Crystal  Symmetry  Functional  Result
tetragonal AgAlGeSe4  I-4  r²SCAN+rVV10  CBM effective mass 0.77 m₀
rhombohedral In2Ga2S3Se  R3m  HSE06+D3(BJ)  softest optical mode frequency at q = 0 (negative if unstable) 24.18 cm⁻¹
Cc Cu2SiSe3(010) on Fm-3m KCl(110)  -  r²SCAN+rVV10 with HSE06 band edges  VBO (film relative to the substrate) 3.00 eV; CBO (film relative to the substrate) -2.18 eV
tetragonal W5MoCr4 intermetallic  P4/mmm  DFT-r2SCAN  computed electronic band gap Eg with SOC included 0.00 eV